{"formula": "C₁₂H₁₆NiO₂S₈", "sg": "P-1, triclinic", "xc": "r2SCAN+rVV10", "stiffness matrix element C45 [GPa]": -1.5, "stiffness matrix element C46 [GPa]": 4.5, "stiffness matrix element C56 [GPa]": -0.8}
{"formula": "Cu3Mg(OH)6Cl2", "sg": "P-3m1", "xc": "r2SCAN+rVV10", "stiffness matrix element C11 [GPa]": 116, "stiffness matrix element C12 [GPa]": 39.5, "stiffness matrix element C13 [GPa]": 25.8, "stiffness matrix element C33 [GPa]": 68.8, "stiffness matrix element C44 [GPa]": 21.4, "stiffness matrix element C14 [GPa]": -0.7}
{"formula": "Mg₆Ni₂In", "sg": "Immm, orthorhombic", "xc": "r²SCAN", "stiffness matrix element C11 [GPa]": 88.9, "stiffness matrix element C12 [GPa]": 43.5, "stiffness matrix element C13 [GPa]": 25.2, "stiffness matrix element C22 [GPa]": 81.9, "stiffness matrix element C23 [GPa]": 30.7, "stiffness matrix element C33 [GPa]": 80.3}
{"formula": "orthorhombic perovskite PrRhO₃", "xc": "r²SCAN", "stiffness matrix element C11 [GPa]": 272, "stiffness matrix element C12 [GPa]": 138, "stiffness matrix element C13 [GPa]": 191, "stiffness matrix element C22 [GPa]": 348, "stiffness matrix element C23 [GPa]": 134, "stiffness matrix element C33 [GPa]": 244}
{"formula": "C₁₆H₁₆O₁₄U", "sg": "P-1, triclinic", "xc": "r2SCAN+rVV10", "stiffness matrix element C45 [GPa]": -4.3, "stiffness matrix element C46 [GPa]": 2.9, "stiffness matrix element C56 [GPa]": -0.4}
{"formula": "ZnAlPS", "sg": "R3m", "xc": "r²SCAN", "stiffness matrix element C11 [GPa]": 150, "stiffness matrix element C12 [GPa]": 53.3, "stiffness matrix element C13 [GPa]": 44.4, "stiffness matrix element C33 [GPa]": 164, "stiffness matrix element C44 [GPa]": 38.6, "stiffness matrix element C14 [GPa]": -14.2}
{"formula": "Sc₅NiPd₄", "sg": "P4/mmm, tetragonal", "xc": "r²SCAN", "stiffness matrix element C11 [GPa]": 174, "stiffness matrix element C12 [GPa]": 89.9, "stiffness matrix element C13 [GPa]": 95.7, "stiffness matrix element C33 [GPa]": 171, "stiffness matrix element C44 [GPa]": 44.5, "stiffness matrix element C66 [GPa]": 45.1}
{"formula": "MgPd₄In", "sg": "Cmmm, orthorhombic", "xc": "r²SCAN", "stiffness matrix element C11 [GPa]": 199, "stiffness matrix element C12 [GPa]": 137, "stiffness matrix element C13 [GPa]": 76.4, "stiffness matrix element C22 [GPa]": 154, "stiffness matrix element C23 [GPa]": 137, "stiffness matrix element C33 [GPa]": 200}
{"formula": "TiCuGe", "sg": "Pnma", "xc": "r²SCAN", "stiffness matrix element C11 [GPa]": 225, "stiffness matrix element C12 [GPa]": 127, "stiffness matrix element C13 [GPa]": 74.3, "stiffness matrix element C22 [GPa]": 207, "stiffness matrix element C23 [GPa]": 127, "stiffness matrix element C33 [GPa]": 250}
{"formula": "Sm3Cu4Ge4", "sg": "Immm", "xc": "r²SCAN", "stiffness matrix element C11 [GPa]": 198, "stiffness matrix element C12 [GPa]": 72.2, "stiffness matrix element C13 [GPa]": 53.6, "stiffness matrix element C22 [GPa]": 176, "stiffness matrix element C23 [GPa]": 46.9, "stiffness matrix element C33 [GPa]": 206}
{"formula": "PdZn5", "sg": "Cmmm", "xc": "r²SCAN", "stiffness matrix element C11 [GPa]": 149, "stiffness matrix element C12 [GPa]": 101, "stiffness matrix element C13 [GPa]": 112, "stiffness matrix element C22 [GPa]": 146, "stiffness matrix element C23 [GPa]": 107, "stiffness matrix element C33 [GPa]": 141}
{"formula": "Sc₅SbSe₅", "sg": "C2/m, monoclinic", "xc": "r²SCAN", "stiffness matrix element C46 [GPa]": -0.9}